Calculated properties

* CdGaSbS [R3m]: r²SCAN and r²SCAN+rVV10 low-frequency dielectric constant 12
* interface between Ti(0001) and TaSi2(11−21): r²SCAN+rVV10 (remark: this method failed its lab check) interfacial work of separation 4.43 J/m^2, work of adhesion (capped at twice the metal surface energy) 4.43 J/m^2
* antiperovskite Sm3TlC: r²SCAN elastic constant C11 156 GPa, elastic constant C12 32.9 GPa, elastic constant C44 54.5 GPa
* NiZrO3 [R-3, no. 148], (10-10) in-plane biaxial strain of +0.5%: rigid-ion Morse (force field) lowest zone-center optical phonon frequency (negative if imaginary) 147.8 cm^-1
* LaAg2BiO2S2 [P4mm, no. 99]: r²SCAN effective mass of holes in the a–b plane 1.2 m₀, hole mass parallel to the c-axis 7.3 m₀
* AgMg3S4 [Pm-3m, no. 221]: r²SCAN reflectance dip wavelength 490 nm, reflectivity at the bottom of the spectral dip 6 %
* Mg2CdTe3 [Cc, no. 9], V_Cd: r²SCAN+rVV10 with HSE06 band edges number of unpaired spins in charge state +2 0.00, number of unpaired spins in charge state -1 1, number of unpaired spins in charge state -2 0.00
* Ti3InN [Pm-3m], (100) surface, ending in TiIn over Ti2N and, on the other side, ending in Ti2N over TiIn: r²SCAN mean surface energy γ 1.77 J/m^2, mean direction-averaged surface stress (tensile positive) 4.0 N/m
* FrNiGaF6 [Imma, no. 74]: r²SCAN+U largest local spin moment inside an integration sphere 1.75 Bohr magnetons, mean spin splitting ⟨ΔEs⟩ of the filled bands (topmost 1 eV) 0.010 eV, avg. spin splitting (CBM to CBM + 1 eV) 0.031 eV, altermagnetic stabilisation energy, min E_other − min EAM 0.3 meV per magnetic atom
* Y3PdGa5 [P-62m, no. 189]: r²SCAN unscreened plasma frequency 2.70 eV, square root of the mean-square Fermi velocity 4.54 ×10⁵ m/s, ρ0 × λ 31.9 ×10⁻¹⁶ Ω m², ħω_p,min 2.51 eV, largest principal plasma frequency 3.03 eV, ρλ product along the best axis 24.0 ×10⁻¹⁶ Ω m²
* CaMg30CrO32 [P4/mmm]: r²SCAN+U size of the Cr NMR quadrupolar coupling CQ 34.5 MHz, highest nuclear quadrupole resonance frequency of chromium 17.2 MHz
* CdPdF6 [R-3], Pd on Cd's site: r²SCAN with HSE06 band edges (remark: further charges may be stable) E(2+/1+) - E_VBM 0.80 eV, E_CBM - E(2+/1+) 3.28 eV, E(1+/0) - E_VBM 1.64 eV, E_CBM - E(1+/0) 2.45 eV
* Y3Ga3Al2O12 [Ia-3d, no. 230]: HSE theoretical bandgap 5.7 eV
* LiAsCO [Cmcm]: LDA me* 0.85 m₀
* Fe3Co2Ga3 (11-20) [R3m, no. 160]: r²SCAN electron work function 4.6 eV
* CsPb2VBr8 [P-1, no. 2]: r²SCAN+U+rVV10 V-site Vzz -8.55 ×10²¹ V/m², EFG asymmetry (V) 0.05, size of the V NMR quadrupolar coupling CQ 10.7 MHz, highest nuclear quadrupole resonance frequency of vanadium 2.30 MHz